With r2SCAN+rVV10, we obtain for Cs$_{3}$SbBr$_{6}$ (space group Fm$\bar{3}$m, #225) a volume of the unit cell (Z = 4) of 1806 Å³ and a volume per atom of 45.14 Å³.
Calculations on spinel Ni$_{2}$GeO$_{4}$ with r2SCAN+U yield a volume of the unit cell (Z = 8) of 559.4 Å³ and a volume per atom of 9.990 Å³.
Calculations on scandium copper oxide (ScCu$_{2}$O$_{4}$) (space group I4$_{1}$/a, #88) with r2SCAN yield a volume of the unit cell (Z = 4) of 277.7 Å³.
Calculations on CdSiCTe (space group R3m, #160) with r2SCAN yield a volume of the unit cell (hexagonal axes) of 270.1 Å³ and a number of atoms in the cell of 12.
With PBEsol, we obtain for PbSnSSe (space group P4/mmm) a volume of the unit cell of 104.6 Å³ and a number of atoms in the cell of 4.
With PBEsol, we obtain for SbNbO4 (space group P-4m2) a volume of the unit cell of 68.19 Å³ and a number of atoms in the cell of 6.
Calculations on Cu4Mg2SiGeSe8 (space group Amm2) with HSE06 yield a volume of the unit cell (32 atoms) of 720.5 Å³.
With HSE06, we obtain for Ba2CuAgGe6 (space group Amm2) a volume of the unit cell (Z = 2) of 443.0 Å³ and a volume per atom of 22.15 Å³.
Calculations on lanthanum beryllium aluminum oxide (La$_{2}$BeAl$_{2}$O$_{7}$) (space group P$\bar{4}$2$_{1}$m, #113) with HSE06 yield a volume of the unit cell (24 atoms) of 305.5 Å³ and a volume per atom of 12.73 Å³.
Calculations on Zn$_{2}$Na$_{2}$SiSe (space group P4mm, #99) with PBEsol yield a volume of the unit cell (Z = 1) of 122.7 Å³.
With r2SCAN, we obtain for potassium lithium protactinium sulfide (KLi$_{3}$Pa$_{4}$S$_{12}$) (space group Im$\bar{3}$, #204) a volume of the unit cell of 974.4 Å³ and a number of formula units Z of 2.
With HSE06, we obtain for V2TaNbC4 (space group Pmmm) a volume of the unit cell of 80.06 Å³, a number of formula units Z of 1 and a volume per atom of 10.01 Å³.
With SevenNet-0 (machine-learned potential), we obtain for iron indium sulfide (Fe$_{2}$InS$_{2}$) (space group I4/mmm, #139) a volume of the unit cell of 174.7 Å³ and a number of atoms in the cell of 10.
Calculations on V3W2Al (space group P4/mmm) with BEEF-vdW yield a volume of the unit cell (Z = 1) of 87.80 Å³.
With r2SCAN, we obtain for Ba2Ir2S5 (space group R-3m) a volume of the unit cell (hexagonal axes, Z = 3) of 589.4 Å³ and a volume per atom of 21.83 Å³.
Calculations on B19 NiTi (space group Pmma, #51) with r2SCAN yield a volume of the unit cell of 53.27 Å³ and a number of formula units Z of 2.